{"compound": "LiYSe2", "space_group": "R3m", "method": "r2SCAN+rVV10", "net magnetic moment per f.u. [Bohr magnetons]": 0.00}